formula, symmetry, theory, remark, result
chalcopyrite ZnSiP2, I-42d, GAM, -, volume of the unit cell 306.3 Å³; number of formula units Z 4
AuTl, P6/mmm, r2SCAN, -, volume of the unit cell (Z = 3) 157.6 Å³
Ba2ZrTiO6, Fm-3m, PBEsol, -, volume of the unit cell 539.8 Å³; number of formula units Z 4
ZnAl2Se4, P-42m, HSE06, doubtful: the differences between the cells may be largely numerical noise or rounding, volume of the unit cell (7 atoms) 168.4 Å³
LiIn2Se3I, Cm, PET-OMAD-S (machine-learned potential), -, volume of the unit cell 410.8 Å³; number of atoms in the cell 14
CuAlHfTiO6, R3, MACE-MPA-0 (machine-learned potential), -, "volume of the unit cell (hexagonal axes, Z = 3) 317.5 Å³; volume per atom 10.58 Å³"
TiSi, Cmmm, LDA, -, volume of the unit cell (4 atoms) 55.21 Å³
antifluorite K2Te, -, rev-vdW-DF2, -, volume of the unit cell (12 atoms) 537.0 Å³; volume per atom 44.75 Å³